Simulation summary

Ni3Sn-type LaAl3 [P63/mmc]
functional: DFT-r2SCAN
√⟨u²⟩ per Cartesian component for La at 0 K: 0.035 Å
√⟨u²⟩ per Cartesian component for Al at 0 K: 0.055 Å

Si, germanium on a lattice site next to interstitial nitrogen
functional: DFT-r2SCAN
ε(+/0) − E_v: 0.25 eV
acceptor ionization energy (0/−): 0.64 eV

Pt3Ga7 [Im-3m]
functional: DFT-r2SCAN
volume-specific absorption cross-section σ_abs/V of a small sphere in H₂O (400–700 nm): 14 μm²/μm³
volume-specific absorption cross-section σ_abs/V of a small sphere in H₂O (700–1350 nm): 5.4 μm²/μm³

Cd3Th [No. 194]
functional: DFT-r2SCAN
shear elastic modulus: 20.3 GPa
modulus of elasticity: 55.7 GPa
Poisson's ratio (μ): 0.37
density ρ: 9.51 g/cm3
B: 73.3 GPa
universal anisotropy index A^U: 1.0

Fm-3m calcium sulfide (100)/Pm-3m lead titanate (100) interface, coincidence cell 2
functional: r2SCAN+rVV10
interface separation energy: 0.662 J/m²
shortest nearest-neighbour distance across the interface: 2.43 Å
interface dipole: -0.110 eV

Ca4As2ClI [No. 166]
functional: DFT-HSE06
wavenumber of the lowest-lying optical phonon at the Brillouin zone centre (negative if imaginary): 39.17 1/cm

AuY [No. 62]
functional: DFT-r2SCAN
electronic density of states at the Fermi level N(E_F): 0.85 per eV per atom

Au3Pd3Mg2 [No. 47]
functional: DFT-r2SCAN
average interband dielectric loss factor ε″ over the 800–2500 nm band: 30

stannite SnCdCu2Se4 [No. 121], +4.5% strain applied along the [001] axis
functional: DFT-r2SCAN
cell parameter a: 5.753 Å
c lattice constant: 11.98 Å
density ρ: 5.644 g/cm3
mean nearest-neighbor separation: 2.480 Å
minimum first-shell coordination distance d_min of Cd: 2.664 Å
maximum first-shell bond length around cadmium: 2.664 Å
observed: unstrained SnCdCu2Se4 (tetragonal, I-42m): a = 5.832 Å, density 5.75 g/cm³

C8H12FeN2O4S [No. 26]
functional: DFT-HSE06
theoretical band gap: 3.93 eV

C11H9Cl2NO2 [No. 2]
functional: r2SCAN+rVV10
theoretical E_g^dir: 3.06 eV

(C12H10O4N2)Cl2 [No. 5]
functional: DFT-HSE06
theoretical band gap: 3.71 eV

PdCu2Cr [No. 123], same cell size and shape as CrPt2Pd
functional: r2SCAN+rVV10
electronic density of states near the Fermi level (within about 0.2 eV): 0.479 states/eV per atom
Fermi velocity averaged over the Fermi surface: 4.629 10⁵ m/s
spin polarization near the Fermi level: 56.91 %
max. atomic spin moment m_s: 3.765 Bohr magnetons

Al19Ga5Fe7 [No. 146]
functional: DD-r2SCANH with spin-orbit coupling
DD-r²SCANH direct–fundamental gap difference E_g,dir − E_g: 0.31 eV

AuIrBa2 [No. 164]
functional: DFT-r2SCAN
net spin moment: 0.00 μB/atom

AlInO3 [No. 194], electrons
functional: HSE06 with spin–orbit coupling
absolute Seebeck coefficient S(T = 300 K) at doping level N = 1e+18 cm⁻³: -338 μV/K
absolute Seebeck coefficient S(T = 300 K) at doping level N = 1e+19 cm⁻³: -155 μV/K
absolute Seebeck coefficient S(T = 300 K) at doping level N = 1e+20 cm⁻³: -43 μV/K

InSbSe4 [No. 10]
functional: r2SCAN+rVV10
net spin moment: 0.00 μB/atom

Y2CeS5 [No. 63]
functional: r2SCAN+rVV10
E_hull: 114 meV atom⁻¹
energy of cohesion: 5.73 eV/atom
density ρ: 3.47 g/cm3

Pd3Nb2 [No. 71], uniaxial ε_[010] = +3%, ε_⊥ = 0
functional: r2SCAN+SOC
electronic density of states near the Fermi level (within about 0.2 eV): 0.720 states/eV per atom
E_strain: 12.68 meV atom⁻¹
axial stress under uniaxial loading (tensile positive): 8.209 GPa

Ru3La5Ge2 [No. 199]
functional: DFT-r2SCAN
real relative permittivity (n² − k²) at 633 nm: 5.6
dielectric loss factor ε″ at 633 nm wavelength: 27

Al4PdRhSr2 [No. 38]
functional: DFT-r2SCAN
remark: metallic, and in good metals electrons carry most of the heat
bulk modulus divided by modulus of rigidity: 1.61
longitudinal acoustic velocity: 4.81 km s⁻¹
shear wave velocity: 2.81 km s⁻¹
average sound velocity: 3.11 km s⁻¹
Debye temperature: 329 K
κ_ph,min: 0.73 W/m-K

InFe2S2 [No. 139]
functional: DFT (LDA)
remark: doubtful: it includes the strain energy of another functional's geometry
ΔE_f: -0.58 eV/atom

In2BaSe4 [No. 97]
functional: r2SCAN+rVV10
bulk modulus divided by modulus of rigidity: 1.69
longitudinal acoustic velocity: 3.22 km s⁻¹
shear wave velocity: 1.85 km s⁻¹
average sound velocity: 2.06 km s⁻¹
Debye temperature: 195 K
κ_ph,min: 0.39 W/m-K

Sc5Si3 on silicon(111), with F segregation
functional: r2SCAN with HSE06 band edges
remark: this method failed its lab check
n-type Schottky barrier: 0.20 eV
p-type Schottky barrier: 0.92 eV

C16H9N3O2S2 [No. 4]
functional: r2SCAN+rVV10
valence-band separation E_v1 − E_v2: 0.15 eV

VHfO4F [No. 12], electrons
functional: HSE06 with spin–orbit coupling
absolute Seebeck coefficient S(T = 600 K) at doping level N = 1e+18 cm⁻³: -650 μV/K
absolute Seebeck coefficient S(T = 600 K) at doping level N = 1e+19 cm⁻³: -452 μV/K
absolute Seebeck coefficient S(T = 600 K) at doping level N = 1e+20 cm⁻³: -259 μV/K
absolute Seebeck coefficient S(T = 600 K) at doping level N = 1e+21 cm⁻³: -92 μV/K

CoTc [No. 123]
functional: DFT-r2SCAN
net spin moment: 0.71 μB/atom

In2AsSe [No. 123]
functional: DFT-PBEsol
average volume per atom: 23.2 Å^3/atom

β-Ga2O3 [No. 12], gallium monovacancy next to an oxygen monovacancy
functional: PBE0
remark: v_Ga–v_O can rearrange into a lower defect
acceptor ionization energy (0/−): 2.24 eV

B8 AlAs, (0001) in-plane biaxial strain of -1%
functional: DFT-HSE06
electronic density of states near the Fermi level (within about 0.2 eV): 0.157 states/eV per atom
Fermi velocity averaged over the Fermi surface: 7.005 10⁵ m/s
E_strain: 1.908 meV atom⁻¹
avg. in-plane stress (+ = tension): -1.748 GPa

Pd8GeSb2 [Immm]
functional: DFT-r2SCAN
electron occupation of the 5s subshell per antimony atom: 1.5
DOS-weighted average of E − E_F over occupied Sb 5s states: -10.54 eV
electron occupation of the 5p subshell per antimony atom: 3.2
DOS-weighted average of E − E_F over occupied Sb 5p states: -4.66 eV

ordered Mg0.5Cd0.5Te [No. 156]
functional: r2SCAN+rVV10
maximum phonon wavenumber: 277 1/cm
highest long-wavelength LO phonon frequency ω_LO: 277 1/cm
average phonon wavenumber: 130 1/cm
Debye temperature θ_D from the average phonon frequency: 249 K
maximum phonon gap: 77 1/cm
zero-point energy correction: 24.2 meV atom⁻¹